Within HSE06+SOC, mobile holes (h⁺) in double perovskite La2ZnTiO6 is found to have a thermopower at 900 K for a doping level of 1e+18 cm⁻³ of 804 uV/K, a thermopower at 900 K for a doping level of 1e+19 cm⁻³ of 605 uV/K, a thermopower at 900 K for a doping level of 1e+20 cm⁻³ of 409 uV/K and a thermopower at 900 K for a doping level of 1e+21 cm⁻³ of 222 uV/K. Within HSE06+SOC, electron carriers in monoclinic KYW2O8 is found to have a thermopower at 900 K for a doping level of 1e+18 cm⁻³ of -801 uV/K, a thermopower at 900 K for a doping level of 1e+19 cm⁻³ of -602 uV/K, a thermopower at 900 K for a doping level of 1e+20 cm⁻³ of -404 uV/K and a thermopower at 900 K for a doping level of 1e+21 cm⁻³ of -204 uV/K. Electron carriers in Mg6Se5S (C2/m, #12) was studied in HSE06+SOC, where its thermopower at 900 K for a doping level of 1e+18 cm⁻³ equals -579 uV/K, its thermopower at 900 K for a doping level of 1e+19 cm⁻³ equals -382 uV/K and its thermopower at 900 K for a doping level of 1e+20 cm⁻³ equals -194 uV/K. Electron carriers in CaMgZnF6 (P-31c, #163) was studied in HSE06+SOC, where its thermopower at 900 K for a doping level of 1e+18 cm⁻³ equals -561 uV/K, its thermopower at 900 K for a doping level of 1e+19 cm⁻³ equals -365 uV/K and its thermopower at 900 K for a doping level of 1e+20 cm⁻³ equals -180 uV/K. Within HSE06+SOC, mobile holes (h⁺) in YSe2 (P2_1/c, #14) is found to have a thermopower at 900 K for a doping level of 1e+18 cm⁻³ of 289 uV/K, a thermopower at 900 K for a doping level of 1e+19 cm⁻³ of 409 uV/K, a thermopower at 900 K for a doping level of 1e+20 cm⁻³ of 243 uV/K and a thermopower at 900 K for a doping level of 1e+21 cm⁻³ of 60 uV/K. Within HSE06+SOC, mobile holes (h⁺) in Na3BiO3 (I-43m, #217) (remark: The holes are so heavy that they may hop rather than move in bands, which the calculation assumes) is found to have a thermopower at 900 K for a doping level of 1e+18 cm⁻³ of 840 uV/K, a thermopower at 900 K for a doping level of 1e+19 cm⁻³ of 642 uV/K, a thermopower at 900 K for a doping level of 1e+20 cm⁻³ of 443 uV/K and a thermopower at 900 K for a doping level of 1e+21 cm⁻³ of 240 uV/K. Electrons in Cs2Pt (P63/mmc) was studied in r²SCAN+SOC, where its thermopower at 900 K for a doping level of 1e+18 cm⁻³ equals -767 uV/K, its thermopower at 900 K for a doping level of 1e+19 cm⁻³ equals -570 uV/K, its thermopower at 900 K for a doping level of 1e+20 cm⁻³ equals -372 uV/K and its thermopower at 900 K for a doping level of 1e+21 cm⁻³ equals -175 uV/K. Electron carriers in AgGaSiO4 (I-4, #82) was studied in HSE06+SOC, where its thermopower at 900 K for a doping level of 1e+18 cm⁻³ equals -522 uV/K, its thermopower at 900 K for a doping level of 1e+19 cm⁻³ equals -326 uV/K and its thermopower at 900 K for a doping level of 1e+20 cm⁻³ equals -146 uV/K. Within r²SCAN+SOC, electrons in NaCaAlF6 (P321) is found to have a thermopower at 900 K for a doping level of 1e+18 cm⁻³ of -568 uV/K, a thermopower at 900 K for a doping level of 1e+19 cm⁻³ of -371 uV/K and a thermopower at 900 K for a doping level of 1e+20 cm⁻³ of -184 uV/K. Electron carriers in RhSbS (P2_13, #198) was studied in r²SCAN+SOC (remark: The undoped crystal's own electrons and holes change the coefficient by 10 μV/K or more up to 10¹⁹ per cm³ at 900 K, and the second set's often at heavier doping and lower temperature too. Those values hang on the gap, and on giving electrons and holes the same relaxation time. r2SCAN usually makes a gap too narrow. HSE06 gives these bands a gap of 1.43 eV), where its thermopower at 900 K for a doping level of 1e+18 cm⁻³ equals -57 uV/K, its thermopower at 900 K for a doping level of 1e+19 cm⁻³ equals -594 uV/K, its thermopower at 900 K for a doping level of 1e+20 cm⁻³ equals -427 uV/K and its thermopower at 900 K for a doping level of 1e+21 cm⁻³ equals -229 uV/K. Mobile holes (h⁺) in Ba2SrCaSe4 (P2/m, #10) was studied in HSE06+SOC, where its thermopower at 900 K for a doping level of 1e+18 cm⁻³ equals 665 uV/K, its thermopower at 900 K for a doping level of 1e+19 cm⁻³ equals 467 uV/K, its thermopower at 900 K for a doping level of 1e+20 cm⁻³ equals 275 uV/K and its thermopower at 900 K for a doping level of 1e+21 cm⁻³ equals 118 uV/K. Within HSE06+SOC, electrons in Pb2Bi2Se5 (P-3m1) is found to have a thermopower at 900 K for a doping level of 1e+19 cm⁻³ of -150 uV/K and a thermopower at 900 K for a doping level of 1e+20 cm⁻³ of -121 uV/K. Mobile holes (h⁺) in KPrPdO3 (C2/m, #12) was studied in hybrid DFT (HSE06), where its thermopower at 900 K for a doping level of 1e+18 cm⁻³ equals 823 uV/K, its thermopower at 900 K for a doping level of 1e+19 cm⁻³ equals 625 uV/K, its thermopower at 900 K for a doping level of 1e+20 cm⁻³ equals 426 uV/K and its thermopower at 900 K for a doping level of 1e+21 cm⁻³ equals 227 uV/K. Electrons in Cu2WS4 (P-42m) was studied in r²SCAN+SOC, where its thermopower at 900 K for a doping level of 1e+18 cm⁻³ equals -724 uV/K, its thermopower at 900 K for a doping level of 1e+19 cm⁻³ equals -530 uV/K, its thermopower at 900 K for a doping level of 1e+20 cm⁻³ equals -334 uV/K and its thermopower at 900 K for a doping level of 1e+21 cm⁻³ equals -152 uV/K. Electron carriers in As (Cmce, #64) was studied in HSE06+SOC, where its thermopower at 900 K for a doping level of 1e+18 cm⁻³ equals -123 uV/K, its thermopower at 900 K for a doping level of 1e+19 cm⁻³ equals -246 uV/K, its thermopower at 900 K for a doping level of 1e+20 cm⁻³ equals -190 uV/K and its thermopower at 900 K for a doping level of 1e+21 cm⁻³ equals -96 uV/K. Mobile holes (h⁺) in Ba2MgO3 (C2/c, #15) was studied in HSE06+SOC, where its thermopower at 900 K for a doping level of 1e+18 cm⁻³ equals 850 uV/K, its thermopower at 900 K for a doping level of 1e+19 cm⁻³ equals 651 uV/K, its thermopower at 900 K for a doping level of 1e+20 cm⁻³ equals 453 uV/K and its thermopower at 900 K for a doping level of 1e+21 cm⁻³ equals 259 uV/K. Within r²SCAN+SOC, mobile holes (h⁺) in Sr2Ag2ZrS5 (C2/m, #12) (remark: The undoped crystal's own electrons and holes change the coefficient by 10 μV/K or more up to 10¹⁸ per cm³ at 600 K and up to 10¹⁹ at 900 K, and the second set's often at heavier doping and lower temperature too. Those values, of which some even have their sign reversed, hang on the gap, and on giving electrons and holes the same relaxation time. r2SCAN usually makes a gap too narrow. HSE06 gives these bands a gap of 1.16 eV) is found to have a thermopower at 900 K for a doping level of 1e+19 cm⁻³ of 334 uV/K, a thermopower at 900 K for a doping level of 1e+20 cm⁻³ of 237 uV/K and a thermopower at 900 K for a doping level of 1e+21 cm⁻³ of 104 uV/K. Electron carriers in Ba6TeSe2S3 (C2/m, #12) was studied in HSE06+SOC, where its thermopower at 900 K for a doping level of 1e+18 cm⁻³ equals -637 uV/K, its thermopower at 900 K for a doping level of 1e+19 cm⁻³ equals -439 uV/K, its thermopower at 900 K for a doping level of 1e+20 cm⁻³ equals -245 uV/K and its thermopower at 900 K for a doping level of 1e+21 cm⁻³ equals -85 uV/K. Within HSE06+SOC, electron carriers in KCuS (Pnma, #62) is found to have a thermopower at 900 K for a doping level of 1e+18 cm⁻³ of -614 uV/K, a thermopower at 900 K for a doping level of 1e+19 cm⁻³ of -417 uV/K, a thermopower at 900 K for a doping level of 1e+20 cm⁻³ of -229 uV/K and a thermopower at 900 K for a doping level of 1e+21 cm⁻³ of -91 uV/K. Within HSE06+SOC, electron carriers in BaBiO2Cl (Cmcm, #63) is found to have a thermopower at 900 K for a doping level of 1e+18 cm⁻³ of -712 uV/K, a thermopower at 900 K for a doping level of 1e+19 cm⁻³ of -514 uV/K, a thermopower at 900 K for a doping level of 1e+20 cm⁻³ of -316 uV/K and a thermopower at 900 K for a doping level of 1e+21 cm⁻³ of -125 uV/K. Within HSE06+SOC, mobile holes (h⁺) in Ag2CuPTe4 (I-4, #82) is found to have a thermopower at 900 K for a doping level of 1e+18 cm⁻³ of 79 uV/K, a thermopower at 900 K for a doping level of 1e+19 cm⁻³ of 242 uV/K, a thermopower at 900 K for a doping level of 1e+20 cm⁻³ of 204 uV/K and a thermopower at 900 K for a doping level of 1e+21 cm⁻³ of 96 uV/K. Within r²SCAN+SOC, holes in Rb2C6O4Br2·2H2O (P21/c) (remark: The undoped crystal's own electrons and holes change the coefficient by 10 μV/K or more up to 10¹⁸ per cm³ at 900 K, and the second set's often at heavier doping and lower temperature too. Those values hang on the gap, and on giving electrons and holes the same relaxation time. r2SCAN usually makes a gap too narrow. HSE06 gives these bands a gap of 2.29 eV) is found to have a thermopower at 900 K for a doping level of 1e+18 cm⁻³ of 761 uV/K, a thermopower at 900 K for a doping level of 1e+19 cm⁻³ of 572 uV/K, a thermopower at 900 K for a doping level of 1e+20 cm⁻³ of 373 uV/K and a thermopower at 900 K for a doping level of 1e+21 cm⁻³ of 165 uV/K. Mobile holes (h⁺) in Sr3Y2O6 (I4/mmm, #139) was studied in HSE06+SOC, where its thermopower at 900 K for a doping level of 1e+18 cm⁻³ equals 714 uV/K, its thermopower at 900 K for a doping level of 1e+19 cm⁻³ equals 516 uV/K, its thermopower at 900 K for a doping level of 1e+20 cm⁻³ equals 321 uV/K and its thermopower at 900 K for a doping level of 1e+21 cm⁻³ equals 162 uV/K. Within r²SCAN+SOC, electron carriers in MgS (R3m, #160) is found to have a thermopower at 900 K for a doping level of 1e+18 cm⁻³ of -476 uV/K, a thermopower at 900 K for a doping level of 1e+19 cm⁻³ of -281 uV/K and a thermopower at 900 K for a doping level of 1e+20 cm⁻³ of -118 uV/K. Mobile holes (h⁺) in W2Se3S (P-6m2, #187) was studied in r²SCAN+SOC (remark: The undoped crystal's own electrons and holes change the coefficient by 10 μV/K or more up to 10¹⁸ per cm³ at 600 K and up to 10¹⁹ at 900 K, and the second set's often at heavier doping and lower temperature too. Those values, of which some even have their sign reversed, hang on the gap, and on giving electrons and holes the same relaxation time. r2SCAN usually makes a gap too narrow. HSE06 gives these bands a gap of 0.77 eV), where its thermopower at 900 K for a doping level of 1e+19 cm⁻³ equals 306 uV/K, its thermopower at 900 K for a doping level of 1e+20 cm⁻³ equals 268 uV/K and its thermopower at 900 K for a doping level of 1e+21 cm⁻³ equals 97 uV/K. Within r²SCAN+SOC, mobile holes (h⁺) in CuC2N3 (Cmcm, #63) is found to have a thermopower at 900 K for a doping level of 1e+18 cm⁻³ of 866 uV/K, a thermopower at 900 K for a doping level of 1e+19 cm⁻³ of 667 uV/K, a thermopower at 900 K for a doping level of 1e+20 cm⁻³ of 469 uV/K and a thermopower at 900 K for a doping level of 1e+21 cm⁻³ of 272 uV/K. Within r²SCAN+SOC, mobile holes (h⁺) in K6MgO4 (P6_3mc, #186) is found to have a thermopower at 900 K for a doping level of 1e+18 cm⁻³ of 804 uV/K, a thermopower at 900 K for a doping level of 1e+19 cm⁻³ of 606 uV/K, a thermopower at 900 K for a doping level of 1e+20 cm⁻³ of 408 uV/K and a thermopower at 900 K for a doping level of 1e+21 cm⁻³ of 214 uV/K. Mobile holes (h⁺) in SrBi2F8 (C2/m, #12) was studied in HSE06+SOC, where its thermopower at 900 K for a doping level of 1e+18 cm⁻³ equals 752 uV/K, its thermopower at 900 K for a doping level of 1e+19 cm⁻³ equals 554 uV/K, its thermopower at 900 K for a doping level of 1e+20 cm⁻³ equals 356 uV/K and its thermopower at 900 K for a doping level of 1e+21 cm⁻³ equals 164 uV/K. Within r²SCAN+SOC, electrons in Sc3SnB (Pm-3m) (remark: The undoped crystal's own electrons and holes change the coefficient by 10 μV/K or more up to 10²¹ per cm³ at 300 K, up to 10²¹ at 600 K and up to 10²¹ at 900 K, and the second set's often at heavier doping and lower temperature too. Those values, of which some even have their sign reversed, hang on the overlap, and on giving electrons and holes the same relaxation time. r2SCAN can close a real gap. HSE06 gives these bands no gap) is found to have a thermopower at 900 K for a doping level of 1e+18 cm⁻³ of 35 uV/K, a thermopower at 900 K for a doping level of 1e+19 cm⁻³ of 34 uV/K, a thermopower at 900 K for a doping level of 1e+20 cm⁻³ of 31 uV/K and a thermopower at 900 K for a doping level of 1e+21 cm⁻³ of -8 uV/K. Holes in Ba3P6O6N8 (P-3) was studied in r²SCAN+SOC, where its thermopower at 900 K for a doping level of 1e+18 cm⁻³ equals 695 uV/K, its thermopower at 900 K for a doping level of 1e+19 cm⁻³ equals 497 uV/K, its thermopower at 900 K for a doping level of 1e+20 cm⁻³ equals 298 uV/K and its thermopower at 900 K for a doping level of 1e+21 cm⁻³ equals 103 uV/K. Electron carriers in Sb2Se2S (R-3m, #166) was studied in r²SCAN+SOC (remark: The undoped crystal's own electrons and holes change the coefficient by 10 μV/K or more up to 10¹⁸ per cm³ at 300 K, up to 10¹⁹ at 600 K and up to 10¹⁹ at 900 K, and the second set's often at heavier doping and lower temperature too. Those values, of which some even have their sign reversed, hang on the gap, and on giving electrons and holes the same relaxation time. r2SCAN usually makes a gap too narrow. HSE06 gives these bands a gap of 0.18 eV), where its thermopower at 900 K for a doping level of 1e+19 cm⁻³ equals -84 uV/K and its thermopower at 900 K for a doping level of 1e+20 cm⁻³ equals -136 uV/K. Within r²SCAN+SOC, mobile holes (h⁺) in hexagonal Li2O2 (P6_3/mmc, #194) is found to have a thermopower at 900 K for a doping level of 1e+18 cm⁻³ of 891 uV/K, a thermopower at 900 K for a doping level of 1e+19 cm⁻³ of 693 uV/K, a thermopower at 900 K for a doping level of 1e+20 cm⁻³ of 495 uV/K and a thermopower at 900 K for a doping level of 1e+21 cm⁻³ of 297 uV/K.